DFT results

Task: estimate the DFT-r2SCAN result for AuPdBaGe2 (No. 67).
Answer: density of states within about 0.4 eV of the Fermi level 0.483 states/eV per atom